At the DFT-r2SCAN level, PdIrFe4Ge2 in P-4m2, #115 (remark: another spin order may be lower) shows a magnetic moment of 10.53 μB/formula unit.
According to DFT-r2SCAN, AlTlSc4 in P-6m2, #187 has a magnetic moment of 1.83 μB/formula unit.